DFT results

| crystal | symmetry | system | functional | remark | result | measured |
|---|---|---|---|---|---|---|
| Ta5Ru3 | P4/mmm | Hf substituting for Ta (site 3 of 3), 1 in 20 | r²SCAN+SOC | doubtful: it includes the strain energy of another functional's geometry | substitution energy -0.56 eV | - |
| InYGeS4 | P21, monoclinic | - | r²SCAN+rVV10 and r²SCAN | signs depend on the cell's orientation | piezoelectric stress coefficient (e14) 0.14 C/m²; piezoelectric stress coefficient (e16) 0.12 C/m²; piezoelectric stress coefficient (e21) -0.18 C/m²; piezoelectric stress coefficient (e22) -0.67 C/m²; piezoelectric stress coefficient (e23) -0.26 C/m²; piezoelectric stress coefficient (e25) 0.15 C/m² | - |
| Ba2MnNpS5 | Cmc21 | - | r²SCAN+rVV10 | - | largest spin moment within a sphere 4.02 μB; best other order less best altermagnet -2.0 meV per magnetic atom | - |
| HgCs2I4 | P21/m, monoclinic | - | r²SCAN+rVV10 | - | largest Pockels coefficient 0.00 pm/V; largest n3r 0.00 pm/V; largest n3r over the permittivity along the field 0.00 pm/V | - |
| SiO2 | R32, rhombohedral | - | HSE06+BSE | - | binding energy of the lowest direct exciton 1.427 eV; refractive index at 589 nm with excitons 1.508 | SiO2 (amorphous, fused silica glass): refractive index = 1.458 (at 589 nm); SiO2 (α-quartz, P3121): exciton binding energy = 0.6 eV (single crystal, approximate, absorption edge minus first exciton peak) |
| Y3SiC | Pm-3m, cubic | - | BEEF-vdW | without LO-TO splitting | top optical phonon 441 cm-1 | - |
| Pt2MgP | Pnma, orthorhombic | - | r²SCAN | - | computed band gap 0.00 eV | - |
| Cs3PO4 | Pnma | - | r²SCAN | - | rms displacement at 298 K (Cs, a) 0.141 Å; rms displacement at 298 K (Cs, b) 0.148 Å; rms displacement at 298 K (Cs, c) 0.149 Å; rms displacement at 298 K (P, a) 0.109 Å; rms displacement at 298 K (P, b) 0.110 Å; rms displacement at 298 K (P, c) 0.113 Å | - |